First-principles data

In0.9375Ga0.0625As0.1875P0.8125/In0.6875Al0.3125As0.6875P0.3125 heterojunction, strained to InP (001) | HSE06 + SOC | conduction band offset E_c(In0.6875Al0.3125As0.6875P0.3125) − E_c(In0.9375Ga0.0625As0.1875P0.8125): 0.185 eV | valence band offset E_v(In0.9375Ga0.0625As0.1875P0.8125) − E_v(In0.6875Al0.3125As0.6875P0.3125): -0.069 eV | theoretical E_g(In0.9375Ga0.0625As0.1875P0.8125): 1.192 eV | theoretical E_g(In0.6875Al0.3125As0.6875P0.3125): 1.308 eV
boron nitride [No. 216], complex of S substituting for N and the N vacancy | hybrid DFT (HSE06) (remark: S_N–v_N can rearrange into a lower defect; at or just beyond a band edge in HSE06) | (3+/2+) charge transition level above the VBM: -0.22 eV | (3+/2+) charge transition level below the CBM: 6.02 eV
Y3Pd2Al7 [No. 166] | DFT (r2SCAN) | second-order elastic constant C11: 180 GPa | second-order elastic constant C12: 51.0 GPa | second-order elastic constant C13: 59.1 GPa | second-order elastic constant C33: 203 GPa | second-order elastic constant C44: 66.2 GPa | second-order elastic constant C14: -4.6 GPa
WMoS3Se [No. 10], free-standing 2D crystal, 1-layer | rVV10 (remark: doubtful) | VBM depth below vacuum: 5.57 eV
rhodium diarsenide [No. 14], As vacancy, reduced coordinates (0.34, 0.63, 0.13), position 4e | r²SCAN with HSE06 band edges | unpaired electron count at charge 0: 1
Tl3Ce2YS6 [C2/m] | r²SCAN+rVV10 | NN Y–S separation: 2.76 angstrom | NN Ce–S separation: 2.85 angstrom | NN Tl–S separation: 3.21 angstrom
KSrBP2O8 [Cc] | DFT (r2SCAN) | energy above the convex hull: 0.0 meV atom⁻¹ | cohesive energy: 5.69 eV atom⁻¹ | ρ_calc: 3.06 g/cm^3 [experiment: KSrBP2O8 (I-42d): density 3.1 g/cm³ (single crystal, 298 K, X-ray density, single-crystal X-ray diffraction)]
Ba3LaYS6 [No. 167], at a temperature of 300 K | r²SCAN+rVV10 | κ_ph: 1.7 W m⁻¹ K⁻¹ | isotopically pure lattice thermal conductivity: 1.7 W m⁻¹ K⁻¹ | lattice contribution to the thermal conductivity with 100 nm grains: 1.3 W m⁻¹ K⁻¹ | lattice thermal diffusivity α_L: 1.2 mm²/s | constant-volume heat capacity: 1.38 MJ/(m³ K) | heat-capacity-weighted anharmonic phonon linewidth as a percentage of frequency: 2.2
CuHgZnF6 [No. 15] | r²SCAN+U | principal EFG component V_zz at the Cu site: -24.3 ×10²¹ V/m² | Cu-site field-gradient asymmetry parameter: 0.03 | absolute value of the nuclear quadrupole coupling constant of copper: 129 MHz | highest ν_NQR(Cu): 64.7 MHz | principal EFG component V_zz at the Zn site: 1.49 ×10²¹ V/m² | Zn-site field-gradient asymmetry parameter: 0.56
Zr3Ni4Si3Ge [No. 44] | AM05 | average DOS within approximately ±0.4 eV of the Fermi level: 0.414 states/eV per atom
MnCo2Ni [No. 119] | DFT (r2SCAN) | ρ_calc: 8.358 g/cm^3 | mean distance to the closest neighbouring atom: 2.512 angstrom | a-axis length: 3.552 angstrom | lattice parameter c: 7.291 angstrom | Mn-site bond length averaged over the 12 nearest neighbours: 2.534 angstrom
amorphous silicon calcium lanthanum oxide (Ca/(Si+Ca+La) = 0.35, La/(Si+Ca+La) = 0.11) | r²SCAN+rVV10 (remark: a learned potential made the glass) | density d: 3.24 g/cm^3
NaGaTe2 [No. 140], (100) surface | r²SCAN+rVV10 | surface energy σ: 0.29 J/m^2
KAgZnSe2 [No. 67] | r²SCAN + SOC | spin splitting ΔE_VB: 0.00 meV | linear spin-splitting coefficient for holes: 0.00 eV Å | conduction band spin-splitting energy: 0.00 meV | CB spin-splitting coefficient α: 0.00 eV Å
Sc4NCl6 [No. 55] | DFT (r2SCAN) | Sc 3d projected DOS at the Fermi level (states/eV per Sc atom): 0.94 | N 2p projected DOS at the Fermi level (states/eV per N atom): 0.054 | Cl 3p projected DOS at the Fermi level (states/eV per Cl atom): 0.059
C10H10LiNO3 [C2] | r²SCAN+rVV10 and r²SCAN (remark: signs depend on the cell's orientation) | piezoelectric tensor component e34: 0.05 C/m² | piezoelectric tensor component e36: 0.03 C/m²